First-principles data

We ran optB86b-vdW on TaTeSe in P63mc and found that its cell volume is 145.1 Å³ and its number of formula units Z is 2. When Al5P3Sb2 in Imm2 is calculated with PET-OMat-S (machine-learned potential), the cell volume is 483.0 Å³ and the number of atoms in the cell is 20. We ran r²SCAN on YGa2 in C2/m and found that its cell volume (12 atoms) is 257.1 Å³. When Sc2V5O8 in Immm is calculated with HSE, the cell volume (30 atoms) is 320.4 Å³. We ran revTPSS on Mg4Te3Se in P-43m and found that its cell volume is 256.1 Å³ and its number of atoms in the cell is 8. When BiVO2(SeO3)2 in P21/c is calculated with HSE06+D3, the cell volume is 1286 Å³ and the number of formula units Z is 8. We ran r²SCAN on Rh3In in P63/mmc and found that its cell volume (Z = 2) is 121.4 Å³. We ran r²SCAN on LaCuO3 in R-3c and found that its cell volume (hexagonal axes, Z = 6) is 344.4 Å³. We ran SCAN on CeSi in Pnma and found that its cell volume (8 atoms) is 189.5 Å³ and its volume per atom is 23.69 Å³. We ran GGA-PBE on B2 TiRu and found that its cell volume is 29.26 Å³ and its number of formula units Z is 1. We ran r2SCAN+U on Sr3Mn2TiO9 in P-3m1 and found that its cell volume is 168.9 Å³ and its number of formula units Z is 1. We ran SevenNet-l3i5 (machine-learned potential) on Ga2ScAlO6 in Cm and found that its cell volume is 222.7 Å³, its number of atoms in the cell is 20 and its volume per atom is 11.14 Å³.